Calculated properties

Q: What does vdW-DF2 give for Br1 H1 I1 Sc1 (space group R3m, #160)?
A: The cell volume V (hexagonal axes, 12 atoms) is 284.5 Å³.

Q: What does PBEsol give for rock-salt strontium selenide?
A: The conventional cell volume (8 atoms) is 238.8 Å³.

Q: What does PBEsol give for B2 Bi1 P1 (space group R3m, #160)?
A: The cell volume V (hexagonal axes, 12 atoms) is 187.6 Å³.

Q: What does PBEsol give for Mn4 S3 Se1 (space group Cm, #8) (remark: not the ground state)?
A: The conventional cell volume is 342.6 Å³, the number of formula units Z is 2 and the volume per atom is 21.41 Å³.

Q: What does PET-OMat-S (machine-learned potential) give for C1 N1 Ta2 (space group Imm2, #44)?
A: The cell volume V (8 atoms) is 89.82 Å³.

Task: estimate the HSE06 result for potassium hexafluorotantalate (space group R-3, #148).
Answer: conventional cell volume (hexagonal axes, Z = 3) 572.6 Å³

Q: What does PBE give for Co1 F4 Li1 (space group P2₁/c, #14)?
A: The cell volume is 135.2 Å³ and the number of atoms in the cell is 12.

Task: estimate the LDA result for Nb3 O8 W1 (space group C222, #21).
Answer: unit-cell volume 267.3 Å³ and number of atoms in the cell 24

Task: estimate the r2SCAN result for Li4As2O7 (space group P-1).
Answer: unit cell volume (26 atoms) 303.2 Å³

Q: What does LDA give for Pb4CGe3 (space group Amm2)?
A: The unit cell volume (Z = 2) is 462.5 Å³.

Task: estimate the r2SCAN result for In1 N6 Sc4 Y1 (space group Cm, #8).
Answer: cell volume V (24 atoms) 293.3 Å³

Q: What does rSCAN give for Au1 Ca1 Sb1 Sr1 (space group F-43m, #216)?
A: The unit cell volume is 456.4 Å³ and the number of formula units Z is 4.

Task: estimate the SOGGA result for In3 S4 Se2 Y3 (space group P1, #1).
Answer: volume of the unit cell (12 atoms) 301.1 Å³

Q: What does r2SCAN+rVV10 give for CsRuO3 (space group P-6m2)?
A: The unit cell volume (Z = 2) is 172.4 Å³.

Task: estimate the r2SCAN+U result for Co2 F8 Mg1 Pb1 (space group P2/m, #10).
Answer: cell volume V 159.2 Å³ and number of atoms in the cell 12

Q: What does AM05 give for Al3 Au4 Ga1 Mg4 (space group P-43m, #215)?
A: The conventional cell volume is 238.2 Å³ and the number of formula units Z is 1.

Task: estimate the MS0 result for AgHg2InSe2S2 (space group Cm).
Answer: cell volume V (Z = 2) 431.1 Å³

Q: What does PBEsol give for CsRbPbZn2S4 (space group Cm)?
A: The unit cell volume is 470.4 Å³, the number of atoms in the cell is 18 and the volume per atom is 26.13 Å³.

Q: What does r2SCAN+U give for Ba2 Cl1 Ge2 O7 V1 (space group P4bm, #100)?
A: The volume of the unit cell is 424.1 Å³ and the number of formula units Z is 2.

Task: estimate the SevenNet-0 (machine-learned potential) result for Hf2Cu3 (space group P4/nmm).
Answer: unit cell volume 159.5 Å³, number of atoms in the cell 10 and volume per atom 15.95 Å³

Q: What does PBEsol give for antiperovskite Na₃OCl?
A: The volume of the unit cell (5 atoms) is 90.03 Å³.

Q: What does r2SCAN give for Co1 Pt3 (space group Cmmm, #65)?
A: The unit cell volume (Z = 8) is 460.8 Å³.

Task: estimate the r2SCAN result for TbMg2Ni (space group Cmcm).
Answer: unit cell volume 329.8 Å³ and number of formula units Z 4

Q: What does r2SCAN+rVV10 give for Ag5 Pd3 (space group Cmmm, #65)?
A: The cell volume V is 256.0 Å³ and the number of atoms in the cell is 16.

Task: estimate the BEEF-vdW result for F6 Gd1 K3 (space group P2₁/c, #14).
Answer: unit cell volume (20 atoms) 410.0 Å³ and volume per atom 20.50 Å³

Task: estimate the PBEsol result for Al1 Co4 Cu4 Ga2 In1 Ti4 (space group I-42m, #121).
Answer: cell volume 413.8 Å³ and number of formula units Z 2

Task: estimate the r2SCAN result for Bi2 Mg7 Sb5 Sm2 (space group P-3m1, #164).
Answer: cell volume (16 atoms) 447.4 Å³ and volume per atom 27.96 Å³

Q: What does PET-OMat-S (machine-learned potential) give for C3 Hf2 Ti1 (space group P2/m, #10)?
A: The unit cell volume (12 atoms) is 141.8 Å³.

Task: estimate the PET-OMAD-S (machine-learned potential) result for ZrTiVSi6 (space group Cm) (remark: doubtful: it relaxed to a cell whose proportions differ from the given one's by over 8%).
Answer: cell volume (Z = 2) 258.0 Å³

Task: estimate the r2SCAN result for Al1 Pd4 Sn1 (space group Pnma, #62).
Answer: volume of the unit cell 380.4 Å³ and number of formula units Z 4

Q: What does r2SCAN+rVV10 give for K8 P4 Ti1 (space group Fd-3m, #227)?
A: The unit-cell volume (104 atoms) is 3299 Å³ and the volume per atom is 31.72 Å³.

Q: What does r2SCAN give for Hf1 Nb1 Si4 Ti2 (space group Pmmm, #47) (remark: doubtful: the cell's symmetry or starting geometry may have kept it from a lower structure)?
A: The unit cell volume is 124.6 Å³ and the number of atoms in the cell is 8.